Q: What does r²SCAN+D3(BJ) give for ZrSn2S2Se4 (space group C2/m) (at 0.5 GPa)?
A: The softest optical mode frequency at q = 0 (negative if unstable) is 31.02 1/cm.

Task: estimate the PBE+D3 result for triclinic In2O16Rb2Te6 (space group P-1).
Answer: ΔH_f -1.31 eV/atom

Task: estimate the r²SCAN+rVV10 result for orthorhombic Ba2HfS4 (space group Pnma).
Answer: energy separation between the two highest valence bands 0.00 eV

Q: What does derived from AMSET without the carriers' screening of phonons (r²SCAN's bands fitted to HSE06's, with spin-orbit coupling), and from the phonons' Boltzmann equation (r²SCAN) give for cubic Sb4Th3 (space group I-43d) (temperature: 300)?
A: The p-type zT_max at 600 K with κ_lat extrapolated from 300 K is 0.84.

Task: estimate the r²SCAN + SOC result for Ca5Ga2As6 (space group Pbam) (remark: The undoped crystal's own electrons and holes change the coefficient by 10 μV/K or more up to 10¹⁹ per cm³ at 600 K and up to 10²⁰ at 900 K, and the second set's often at heavier doping and lower temperature too. Those values, of which some even have their sign reversed, hang on the gap, and on giving electrons and holes the same relaxation time. r2SCAN usually makes a gap too narrow. HSE06 gives these bands a gap of 0.69 eV).
Answer: Seebeck coefficient S of the undoped material at 600 K -72 μV/K and Seebeck coefficient S of the undoped material at 900 K -46 μV/K

Task: estimate the r2SCAN result for Li4P2O7 (space group P-1).
Answer: Li-projected mean phonon frequency 418 1/cm, P-projected mean phonon frequency 640 1/cm and O-projected mean phonon frequency 517 1/cm

Task: estimate the PBEsol result for rhombohedral La4O12Ti3 (space group R-3) ((11-20) biaxial strain, ε_∥ = -3%, ε_⊥ = 0).
Answer: electron effective mass m* 1.17 m_0

Task: estimate the r2SCAN result for tetragonal Ca5Ga2Pt (space group I4/mcm).
Answer: density of states at the Fermi level with spin-orbit coupling 0.69 per eV per atom